Computed values

* ZnGa$_2$Te$_4$ (zinc gallium telluride) [No. 111]: HSE06 + SOC undoped electrical conductivity over relaxation time along the a axis at 600 K 0.00010 ×10¹⁸ per Ω m s, undoped electrical conductivity over relaxation time along the a axis at 900 K 0.0076 ×10¹⁸ per Ω m s, intrinsic c-axis conductivity per unit relaxation time (σ$_c$/τ) at T = 600 K 0.00012 ×10¹⁸ per Ω m s, intrinsic c-axis conductivity per unit relaxation time (σ$_c$/τ) at T = 900 K 0.0086 ×10¹⁸ per Ω m s
* Ag$_2$GeP$_2$ [No. 122]: r2SCAN + SOC (remark: The undoped crystal's own electrons and holes change the coefficient by 10 μV/K or more up to 10¹⁹ per cm³ at 300 K, up to 10¹⁹ at 600 K and up to 10²⁰ at 900 K, and the second set's often at heavier doping and lower temperature too. Those values, of which some even have their sign reversed, hang on the overlap, and on giving electrons and holes the same relaxation time. r2SCAN can close a real gap. HSE06 gives these bands a gap of 0.19 eV) intrinsic conductivity normalised by the relaxation time τ at 300 K 1.6 ×10¹⁸ per Ω m s, intrinsic conductivity normalised by the relaxation time τ at 600 K 2.9 ×10¹⁸ per Ω m s, intrinsic conductivity normalised by the relaxation time τ at 900 K 4.5 ×10¹⁸ per Ω m s
* AlHg$_2$AgTe$_4$ [No. 121]: HSE06 + SOC undoped electrical conductivity over relaxation time along the a axis at 600 K 0.0027 ×10¹⁸ per Ω m s, undoped electrical conductivity over relaxation time along the a axis at 900 K 0.053 ×10¹⁸ per Ω m s, intrinsic c-axis conductivity per unit relaxation time (σ$_c$/τ) at T = 600 K 0.0025 ×10¹⁸ per Ω m s, intrinsic c-axis conductivity per unit relaxation time (σ$_c$/τ) at T = 900 K 0.048 ×10¹⁸ per Ω m s
* HgAg$_2$GeTe$_2$S$_2$ [No. 42]: HSE06 + SOC intrinsic conductivity normalised by the relaxation time τ at 300 K 0.00032 ×10¹⁸ per Ω m s, intrinsic conductivity normalised by the relaxation time τ at 600 K 0.063 ×10¹⁸ per Ω m s, intrinsic conductivity normalised by the relaxation time τ at 900 K 0.46 ×10¹⁸ per Ω m s
* rock salt tin(II) selenide [No. 225]: HSE06 + SOC intrinsic conductivity normalised by the relaxation time τ at 300 K 0.31 ×10¹⁸ per Ω m s, intrinsic conductivity normalised by the relaxation time τ at 600 K 3.9 ×10¹⁸ per Ω m s, intrinsic conductivity normalised by the relaxation time τ at 900 K 11 ×10¹⁸ per Ω m s
* Ni$_9$Ti$_2$Zr [No. 166]: HSE06 + SOC undoped electrical conductivity over relaxation time along the a axis at 300 K 100 ×10¹⁸ per Ω m s, undoped electrical conductivity over relaxation time along the a axis at 600 K 110 ×10¹⁸ per Ω m s, undoped electrical conductivity over relaxation time along the a axis at 900 K 120 ×10¹⁸ per Ω m s, intrinsic c-axis conductivity per unit relaxation time (σ$_c$/τ) at T = 300 K 160 ×10¹⁸ per Ω m s, intrinsic c-axis conductivity per unit relaxation time (σ$_c$/τ) at T = 600 K 160 ×10¹⁸ per Ω m s, intrinsic c-axis conductivity per unit relaxation time (σ$_c$/τ) at T = 900 K 170 ×10¹⁸ per Ω m s
* ZnGaAlTe4 [I-4]: r2SCAN + SOC intrinsic conductivity normalised by the relaxation time τ at 600 K 1.8e-05 ×10¹⁸ per Ω m s, intrinsic conductivity normalised by the relaxation time τ at 900 K 0.0020 ×10¹⁸ per Ω m s
* BiBa$_6$P$_3$ [No. 11]: HSE06 + SOC intrinsic conductivity normalised by the scattering time τ along the axis of highest σ at 600 K 0.0062 ×10¹⁸ per Ω m s, intrinsic conductivity normalised by the scattering time τ along the axis of highest σ at 900 K 0.14 ×10¹⁸ per Ω m s, second-largest principal value of intrinsic σ/τ at 600 K 0.0014 ×10¹⁸ per Ω m s, second-largest principal value of intrinsic σ/τ at 900 K 0.025 ×10¹⁸ per Ω m s, undoped σ/τ along the least conducting axis at 600 K 0.0010 ×10¹⁸ per Ω m s, undoped σ/τ along the least conducting axis at 900 K 0.018 ×10¹⁸ per Ω m s